Simulation summary

formula, space group, case, method, full width at half height of the defect luminescence band at room temperature [eV], Huang-Rhys factor of the defect
monoclinic HfO2, P21/c, Hf-site La, "the study of a defect (r2SCAN, along one configuration coordinate)", 0.69, 22.7
Pb5Zr3Ti2O15, Cm, Ti-site Fe, "the study of a defect (r2SCAN, along one configuration coordinate)", 0.57, 11.5
Sb4Se3S3, Pmc21, Sb-site Cr, "the study of a defect (r2SCAN+rVV10, along one configuration coordinate)", 0.37, 22.8